First-principles data

1. ZrCrGa5 [P4/mmm]: r2SCAN largest local spin moment inside an integration sphere 2.53 μB
2. ScMnPd$_{2}$ [#123]: r2SCAN largest local spin moment inside an integration sphere 4.07 μB
3. TaCo$_{6}$Ga$_{5}$ [#65]: r2SCAN largest local spin moment inside an integration sphere 0.96 μB
4. Mn2Ti3O8 [C2/m]: r2SCAN+U largest local spin moment inside an integration sphere 4.22 μB